DFT results

KCs₃H₄O₄ (space group P1) by r2SCAN meta-GGA → unit cell volume 211.5 Å³, number of formula units Z 1